Simulation summary

compound; symmetry; functional; calculated absorption threshold measured from the band-gap energy [eV]; direct absorption onset at α = 10 μm⁻¹ [eV]; direct absorption coefficient at 589 nm [per μm]; ideal PCE at 0.5 μm absorber thickness (direct transitions only) [%]
CuCrAsO6; P42nm; r²SCAN+U shifted to the HSE06 gap; 0.11; 1.69; 17; 27.9